First-principles data

Q: What does r²SCAN+U give for YbFe2O4 in R-3m?
A: The net moment per formula unit is 0.00 μB.

Q: What does r²SCAN+rVV10 give for Tl2PuBr6 in P-31m?
A: The total magnetic moment is 0.00 μB/formula unit.

Q: What does r2SCAN meta-GGA give for MgNiSb in Pnma?
A: The total magnetic moment per formula unit is 0.00 μB.

Q: What does r2SCAN meta-GGA give for KHg2 in No. 190?
A: The total magnetic moment is 0.00 μB/formula unit.

Task: estimate the r²SCAN+rVV10 result for Na2Si2O5 in No. 60.
Answer: net magnetisation 0.00 μB per formula unit

Q: What does r2SCAN meta-GGA give for Mn3PdC in No. 221 (remark: not the ground state)?
A: The total magnetic moment per formula unit is 11.33 μB.

Q: What does PBEsol+SOC give for Cs2RbFeF6 in No. 225 (remark: other calculations of this phase find no net moment)?
A: The magnetic moment is 5.00 μB per formula unit.

Task: estimate the r2SCAN meta-GGA result for Nb12SnGe3 in R-3c.
Answer: magnetic moment 0.00 μB per formula unit

Task: estimate the mBEEF result for B2 CoFe in No. 221.
Answer: total spin moment 4.78 μB/formula unit

Q: What does MS-PBEl give for PuRu3B2 in No. 191?
A: The magnetic moment is 4.01 μB per formula unit.

Q: What does r2SCAN meta-GGA give for Ni3Si in No. 225?
A: The magnetic moment per formula unit is 0.00 μB.

Task: estimate the rev-vdW-DF2 result for BiMnO3 in No. 221 (remark: another spin order may be lower).
Answer: net moment m per formula unit 3.71 Bohr magnetons